Crystal; Symmetry; Functional; Result
SnMoSi; P3212; MACE-MPA-0 (machine-learned potential); "unit cell volume (Z = 3) 146.3 Å³; volume per atom 16.25 Å³"
Ga2Sr3O6; I4/mmm; HSE; "unit cell volume 298.8 Å³; number of formula units Z 2; volume per atom 13.58 Å³"
PtAu2Al; I4/mcm; HSE; "unit cell volume 256.1 Å³; number of atoms in the cell 16"
Sn5CdSe6; C2/m; GGA-PBEsol; "unit cell volume 618.1 Å³; number of formula units Z 2"
ZrHfS4; C2/m; PBE+D3(BJ); "unit cell volume 519.6 Å³; number of atoms in the cell 24"
Al3NiPt2Zr3; P-62m; MACE-MPA-0 (machine-learned potential); "unit cell volume (9 atoms) 155.8 Å³; volume per atom 17.31 Å³"
AgFr2SbI6; Fm-3m; r2SCAN+rVV10; unit cell volume (Z = 4) 1699 Å³
SnIn2; Fm-3m; GGA-PBEsol; unit cell volume (Z = 4) 355.6 Å³
Al3InP4; Pmm2; SevenNet-l3i5 (machine-learned potential); "unit cell volume 176.9 Å³; number of formula units Z 1"
CuCoTi; Cmcm; MACE-MPA-0 (machine-learned potential); "unit cell volume 153.9 Å³; number of formula units Z 4; volume per atom 12.82 Å³"
MgKAsO4; R-3; r²SCAN; unit cell volume (hexagonal axes, 42 atoms) 626.6 Å³
Al5Pd3Y2; Ibam; r²SCAN; "unit cell volume 736.4 Å³; number of formula units Z 4; volume per atom 18.41 Å³"